First-principles data

1. TiAu5 (space group Cmmm, no. 65), at 5 GPa: GGA-PBEsol net magnetization 0.10 μB/atom